First-principles data

formula; symmetry; case; theory; result
Sc4Ti3O12; P-1, triclinic; S at an interstitial site; the study of a defect in HSE06 (with r²SCAN's lattice and size correction); "HSE06 donor ionization energy 1.65 eV; defect acceptor ionization energy EA − EV calculated with HSE06 3.32 eV; min(ET − EV, EC − ET) for the deepest defect level in HSE06 1.65 eV"
BaAg2SnTe4; I222, orthorhombic; -; r²SCAN+rVV10; "C_abs/V of a small sphere in water (400–700 nm) 7.8 μm²/μm³; C_abs/V of a small sphere in water (700–1350 nm) 1.1 μm²/μm³"
Ba3P2S8; P-3m1; -; r²SCAN+rVV10; incompressibility 40 GPa
Y8RuCu2; C2/m; -; r²SCAN; "magnetisation μ0M 0.019 T; spin polarisation P(EF) 7 %"
BaFe2OS2; Pmmn, orthorhombic; temp. 300 K; r²SCAN; "phonon thermal conductivity 4.3 W/mK; lattice thermal conductivity without isotope scattering 4.3 W/mK; κ_lat (grain size 100 nm) 2.7 W/mK; lattice component of thermal diffusivity 2.4 mm²/s; isochoric volumetric heat capacity 1.82 MJ/(m³ K); heat-capacity-weighted mean anharmonic linewidth relative to frequency (%) 1.9"
iron digermanide (FeGe2); I4/mcm, tetragonal; -; GGA-PBEsol; min. optical phonon freq. at Γ (imag. as negative) 142.7 cm-1
Sr6SeTe5(010); C2/m, monoclinic; t_film = 20.8 Å; HSE; calculated Eg^dir 2.216 eV
La5NbN6; C2/m; -; r²SCAN; "principal component of the electric field gradient at the niobium site 4.15 ×10²¹ V/m²; (Vxx − Vyy)/Vzz at the Nb site 0.14; magnitude of the Nb quadrupole coupling constant 32.1 MHz; frequency of the uppermost Nb NQR line 5.34 MHz"
Na6O(AsO4)Cl; F-43m, cubic; -; r²SCAN; electron effective mass m* 0.45 m_0
Ge2ON2; Cmc21, orthorhombic; -; r²SCAN shifted to the HSE06 gap; "threshold energy for direct absorption of 1 per micrometer 4.73 eV; calculated E_onset − Eg 0.62 eV; threshold energy for direct absorption of 10 per micrometer 5.40 eV; direct absorption coefficient at 589 nm 0.00 per μm; ideal solar cell efficiency for a 0.5 μm thick absorber with direct absorption only 0.0 %"
CoTh6Cl15; Im-3m, cubic; -; HSE; calculated band-gap energy 1.42 eV
KMgH3; Pm-3m; -; r²SCAN; heat of formation -0.36 eV atom⁻¹
iron cobaltite (Co2FeO4); Imma, orthorhombic; temp. 300 K; r²SCAN+U; "lattice thermal conductivity along the a axis 32 W/mK; phonon thermal conductivity along b 32 W/mK; κL along c 31 W/mK"
SrNiRuO6; C2, monoclinic; -; r²SCAN+U; "hole effective density of states (Nv) at 300 K 2.5e+20 cm⁻³; valence-band separation Ev1 − Ev2 within the VBM spin channel 0.23 eV; energy separation between the spin-up and spin-down valence-band maxima 0.69 eV"
LaLuAl2O6; P4/mmm, tetragonal; at p = 12 GPa; r²SCAN; electron effective mass m* 0.49 m_0
Sr2CuAl; R3m, rhombohedral; -; PET-OMat-S (machine-learned potential); min. optical phonon freq. at Γ (imag. as negative) 68.52 cm-1